[r²SCANh] BaMn₂As₂ [I4/mmm, tetragonal]: energy of formation = -1.05 eV per atom
[r²SCAN+rVV10] Pt₂BiTe [P3̄m1, trigonal]: plasma frequency = 4.13 eV, rms Fermi velocity = 5.79 ×10⁵ m/s, resistivity times mean free path = 17.3 ×10⁻¹⁶ Ω m², lowest plasma frequency = 2.92 eV, highest plasma frequency = 4.61 eV, resistivity times mean free path along best axis = 14.2 ×10⁻¹⁶ Ω m²
[DFT-r2SCAN] NbV₂Rh₃ [P4/mmm, tetragonal]: electrons per atom (filled shells, Nb 4d) = 4.1, band centre from the Fermi level (filled shells, Nb 4d) = -2.42 eV, electrons per atom (filled shells, V 3d) = 3.8, band centre from the Fermi level (filled shells, V 3d) = -2.30 eV, electrons per atom (filled shells, Rh 4d) = 8.2, band centre from the Fermi level (filled shells, Rh 4d) = -3.28 eV
[r²SCAN with HSE06 band edges] MgTa₂O₆ [Pbcn, orthorhombic], point defect Oᵢ: transition level above valence band (+1/0) = 1.55 eV, transition level below conduction band (+1/0) = 4.21 eV, transition level above valence band (0/-2) = 3.04 eV, transition level below conduction band (0/-2) = 2.72 eV
[DFT-r2SCAN] Rb₈Li₈Mg₇FeO₁₆ [Cm, monoclinic]: energy of formation = -2.03 eV per atom
[r²SCAN+SOC] MoCrCoIr [Pmmm, orthorhombic]: orbital moments (spins along c, Cr) = 0.025 μB, orbital moments (spins along c, Co) = 0.069 μB
[DFT-r2SCAN] MnNiPtAl [F4̄3m, cubic] (remark: elastically unstable): density = 10.4 g/cm³
[DFT-r2SCAN] Zn2SiO5 [Imm2], at 600 K: cubic forces at classical thermal displacements percent of harmonic = 22, four phonon percent of heat carrying phonons scattering = 29, tunnelling percent of conductivity = 14